Al1 O4 Ta1 (C2/m) by r²SCAN → volume of the unit cell (Z = 4) 282.0 Å³
F4 Hf3 O4 (Cmmm) by r²SCAN → volume of the unit cell 298.1 Å³, number of formula units Z 2, volume per atom 13.55 Å³
Bi8 Se3 (R-3m) by r2SCAN+D4 → volume of the unit cell (hexagonal axes) 1080 Å³, number of atoms in the cell 33
TlMn2InBr8 (C2/m) by r2SCAN+U+rVV10 → volume of the unit cell (24 atoms) 761.8 Å³
BaFe7Sc15InS32 (Cm) by r²SCAN → volume of the unit cell 2388 Å³, number of formula units Z 2
Cu1 Li1 O1 (I4/mmm) by GGA-PBEsol → volume of the unit cell 268.9 Å³, number of atoms in the cell 24
zinc-blende GaAs (F-43m) by SevenNet-0+D3(BJ) (machine-learned potential) → volume of the unit cell 183.1 Å³, number of formula units Z 4
low-temperature GeS$_{2}$ (Fdd2) by r2SCAN+rVV10 → volume of the unit cell 1824 Å³, number of atoms in the cell 72, volume per atom 25.33 Å³
La3 Sb5 Sc1 (P6$_{3}$/mcm) by GGA-PBEsol → volume of the unit cell 494.0 Å³, number of formula units Z 2
Ba2 Cu1 Sr2 (P4/mmm) by rMS-RPBEl → volume of the unit cell (Z = 1) 263.3 Å³, volume per atom 52.67 Å³
C$_{10}$H$_{8}$N$_{2}$Te$_{2}$ (P2$_{1}$/c) by rVV10 → volume of the unit cell (44 atoms) 541.7 Å³
Ag3 Au4 Ba2 In1 (P-4m2) by r²SCAN → volume of the unit cell 252.5 Å³, number of atoms in the cell 10
Al2 Ga3 In1 P6 (Cm) by r²SCAN → volume of the unit cell 507.9 Å³, number of formula units Z 2
YRuSi (P4/nmm) by r²SCAN → volume of the unit cell (Z = 2) 115.1 Å³
NiSn2 (Fm-3m) by r2SCAN+rVV10 → volume of the unit cell (12 atoms) 237.6 Å³
Hg1 S3 Zn2 (R3m) by MS0 → volume of the unit cell (hexagonal axes) 391.4 Å³, number of atoms in the cell 18
F1 H2 Na3 (I4/mmm) by r2SCAN+D4 → volume of the unit cell (12 atoms) 155.7 Å³, volume per atom 12.98 Å³
scheelite-type HfSiO$_{4}$ (I4$_{1}$/a) by GGA-PBEsol → volume of the unit cell 231.9 Å³, number of atoms in the cell 24
Ir1 Pt5 Se12 (C2/m) by r2SCAN+rVV10 → volume of the unit cell 766.4 Å³, number of atoms in the cell 36, volume per atom 21.29 Å³
YSH (P-6m2) by r²SCAN → volume of the unit cell (3 atoms) 45.49 Å³
Mn23 W6 (R-3m) by r²SCAN → volume of the unit cell (hexagonal axes) 1145 Å³, number of formula units Z 3
Cr1 Cs4 S2 Se2 (C2) by GGA-PBEsol → volume of the unit cell 667.8 Å³, number of formula units Z 2
N6 Sr1 (Fd-3m) by r²SCAN → volume of the unit cell (Z = 8) 4716 Å³, volume per atom 84.21 Å³
Ga2 Rb2 Te3 (C2/m) by r2SCAN+rVV10 → volume of the unit cell (28 atoms) 1007 Å³